DFT results

Crystal & Space group & System & Method & Remark & PL FWHM (300 K, hole capture, initial charge 0) [eV] \\
\hline
LiTiF₅ & C2/c & substitutional niobium on the titanium site (Nb_Ti) & r2SCAN with HSE06 band edges & further charges may be stable & 0.79 \\